[r²SCAN+rVV10] NbSTe in P-6m2, No. 187: unit cell volume (Z = 2) = 139.3 Å³
[DFT (r2SCAN)] Pt-Cu-Ga compound Pt2Cu2Ga in I4/mmm, No. 139: cell volume V (Z = 2) = 134.7 Å³
[DFT (r2SCAN)] CaRhCl6 in R-3: volume of the conventional unit cell (hexagonal axes, 24 atoms) = 573.4 Å³, volume per atom = 23.89 Å³
[DFT (r2SCAN)] Al-Ru-Pd-In compound AlRuPdIn in F-43m, No. 216: unit cell volume = 244.6 Å³, number of formula units Z = 4
[DFT-PBEsol] Tl3I2Br in P-6m2, No. 187: volume of the unit cell (Z = 1) = 232.3 Å³, volume per atom = 38.71 Å³
[SCAN] Au-Ga compound AuGa2 in Fm-3m, No. 225: cell volume V (12 atoms) = 217.6 Å³
[DFT (r2SCAN)] thallium iron selenide TlFeSe2 in P3m1, No. 156: unit cell volume (4 atoms) = 110.5 Å³
[r²SCAN+rVV10] NiAs2S4 in P-1, No. 2: unit-cell volume = 309.7 Å³, number of formula units Z = 2